First-principles data

We ran LDA on SiSSe [Cmmm] (remark: doubtful: it includes the strain energy of another functional's geometry) and found that its total-energy difference E − E_C2/m is -3.42 meV/atom.